Cr2 Cs1 F5 in C2/m, no. 12 by r2SCAN+U → net magnetic moment 4.0 μB per formula unit
In2 Mg4 N1 in I4_1/amd, no. 141 by r2SCAN+rVV10 → net magnetic moment 0.00 μB per formula unit
K2 Li1 Na1 O4 in C2, no. 5 by DFT-r2SCAN → net magnetic moment 0.00 μB per formula unit
Co1 Mo1 N2 in P6_3/mmc, no. 194 by optB88-vdW+SOC (remark: other calculations of this phase find no net moment) → net magnetic moment 2.84 μB per formula unit
Ag1 Bi1 Cs4 in I4_1/amd, no. 141 by DFT-PBE → net magnetic moment 0.00 μB per formula unit
OsHCl6 in C2/m by mBEEF (remark: another spin order may be lower) → net magnetic moment 3.00 μB per formula unit
As1 Au1 Fe2 in Cm, no. 8 by r2SCAN+rVV10 (remark: the magnetic order is undecided) → net magnetic moment 4.35 μB per formula unit
Ba1 Cu8 F32 Sr7 in I422, no. 97 by r2SCAN+U (remark: the magnetic order is undecided) → net magnetic moment 0.00 μB per formula unit
C6 Co13 Ga2 Mn8 in Fm-3m, no. 225 by DFT-PBE (remark: another spin order may be lower) → net magnetic moment 28.97 μB per formula unit
Br2 Co1 O3 Sb2 in P-1, no. 2 by DFT-HSE06 (remark: not the ground state) → net magnetic moment 3.00 μB per formula unit
Al5 Ca3 Sc4 in P4/mmm, no. 123 by DFT-PBEsol → net magnetic moment 0.00 μB per formula unit
Li2CuNbS4 in P-42m by DFT-r2SCAN → net magnetic moment 0.00 μB per formula unit
Co1 Ga6 Na1 in P4/mmm, no. 123 by DFT-r2SCAN → net magnetic moment 0.00 μB per formula unit
orthorhombic holmium aluminate by DFT-HSE06 (remark: 4f moments left out) → net magnetic moment 0.00 μB per formula unit
Be12 Cr1 in I4/mmm, no. 139 by DFT-r2SCAN → net magnetic moment 1.93 μB per formula unit
Ta2AlC MAX phase by DFT-r2SCAN → net magnetic moment 0.00 μB per formula unit
Ca4 Pd4 Si3 in C2/c, no. 15 by DFT-r2SCAN → net magnetic moment 0.00 μB per formula unit
Fe2 Pb1 Sn1 in Imm2, no. 44 by BEEF-vdW (remark: another spin order may be lower) → net magnetic moment 4.52 μB per formula unit
Na4 Nb3 O12 Sb1 in R3c, no. 161 by DFT-r2SCAN → net magnetic moment 0.00 μB per formula unit
Ca1 Ge2 Ni2 in I4/mmm, no. 139 by DFT-PBEsol → net magnetic moment 0.00 μB per formula unit
olivine-type CaMgGeO4 by DFT-r2SCAN → net magnetic moment 0.00 μB per formula unit
Ba1 Mn4 O8 in I4/m, no. 87 by DFT-r2SCAN → net magnetic moment 0.00 μB per formula unit
LiSAF in P6_322, no. 182 by DFT-r2SCAN → net magnetic moment 0.00 μB per formula unit
B2 C3 Ni9 Zn3 in P-62m, no. 189 by DFT-PBE → net magnetic moment 0.00 μB per formula unit
1T-titanium disulfide in P-3m1, no. 164 by r2SCAN+D4 → net magnetic moment 0.00 μB per formula unit
H1 Nb1 P4 Si2 in P6_3/mmc, no. 194 by r2SCAN+rVV10 → net magnetic moment 0.00 μB per formula unit
Cl1 Ga1 S1 in Pmn2_1, no. 31 by HSE06+D3 → net magnetic moment 0.00 μB per formula unit
Ni1 Tl2 Y1 in Cmcm, no. 63 by DFT-r2SCAN → net magnetic moment 0.00 μB per formula unit
Co1 Fe1 in Cmmm, no. 65 by DFT-r2SCAN → net magnetic moment 4.63 μB per formula unit
Fe2 Hf1 O6 Pb1 in R32, no. 155 by WC (remark: not the ground state) → net magnetic moment 7.46 μB per formula unit
Fe1 Nb1 Ni2 O6 in R3, no. 146 by PBE0 → net magnetic moment 5.0 μB per formula unit
ErScO2 in R-3m by MS-B86bl (remark: another spin order may be lower) → net magnetic moment 2.74 μB per formula unit